[r2SCAN+U] magnesium tungsten chloride (Mg3W2Cl12) (space group P-31m): unit cell volume = 417.5 Å³, number of atoms in the cell = 17
[r2SCAN] intermetallic BaZnIn (space group Pnma): unit cell volume (12 atoms) = 347.9 Å³
[vdW-DF3-opt1] Sn3Ga (space group Pm-3m): unit cell volume = 100.4 Å³, number of atoms in the cell = 4, volume per atom = 25.11 Å³
[PET-MAD-S 1.6 (machine-learned potential)] ordered In0.5Al0.5N (space group C2/m): unit cell volume (24 atoms) = 253.6 Å³, volume per atom = 10.57 Å³
[r2SCAN] ordered NbAs0.75P0.25 (space group Cm): unit cell volume (16 atoms) = 274.8 Å³
[r2SCAN] titanium nickel phosphide (TiNi4P2) (space group P42/mnm): unit cell volume = 161.4 Å³, number of formula units Z = 2, volume per atom = 11.53 Å³
[PBEsol] intermetallic Ca2Cu (space group Pnma): unit cell volume (Z = 4) = 352.0 Å³
[r2SCAN] intermetallic Y3Ni2Al9 (space group Immm): unit cell volume (28 atoms) = 503.4 Å³, volume per atom = 17.98 Å³
[r2SCAN+rVV10] Cs3NbS4 (space group I-43m): unit cell volume (Z = 2) = 579.0 Å³
[PBEsol] ordered Ba0.5Sr0.25Ca0.25 (space group F-43m): unit cell volume = 821.4 Å³, number of atoms in the cell = 16
[r2SCAN+rVV10] BaAs2F8 (space group C2/m): unit cell volume (22 atoms) = 321.0 Å³
[r2SCAN+D4] SiH4 (space group I-42m): unit cell volume (10 atoms) = 129.2 Å³